Computed values

formula & symmetry & system & method & result \\
\hline
InRe$_{4}$C$_{14}$O$_{14}$I$_{3}$(0 1 0) surface & P$\bar{1}$ & - & r2SCAN+rVV10 & surface ionization energy 6.11 eV \\
MgGe$_{2}$O$_{5}$ & Cmcm & - & PET-OMat-S+D3(BJ) (machine-learned potential) & lowest optical phonon frequency at Γ (imaginary shown as negative) 112.5 cm⁻¹; Tr(κ$_{L}$)/3 at room temperature 5.996 W/m·K; directionally averaged lattice thermal conductivity at room temperature without isotope scattering 6.048 W/m·K \\
Ni9In2Sn & P4/mmm & - & r2SCAN & magnetization M 0.18 μ_B/atom \\
La4Bi2SbN2 & C2/m & - & r2SCAN+rVV10 & magnitude of C$_{Q}$(Sb) 746 MHz; highest pure quadrupole resonance frequency of antimony 224 MHz; V$_{zz}$(N) -1.32 ×10²¹ V/m²; η of the EFG at N 0.42; magnitude of C$_{Q}$(N) 0.653 MHz; highest pure quadrupole resonance frequency of nitrogen 0.558 MHz \\
NiPo & P6$_{3}$/mmc & - & HSE06 & computed band gap 0.00 eV \\
Pb$_{2}$ZrTiO$_{6}$ & I4mm & - & HSE06 & magnetization M 0.00 μ_B/atom \\
CoNi$_{3}$Se$_{2}$S$_{2}$ & P$\bar{4}$2m & 2:2 superlattice & MGGAC & magnetization M 0.15 μ_B/atom \\
F-43m InSb(100) on Pm-3m BaSnO3(100) & - & - & r2SCAN+rVV10 & work of separation per unit area 1.05 J/m^2; minimum distance across the interface d$_{min}$ 2.16 Å; interface dipole Δ 0.34 eV \\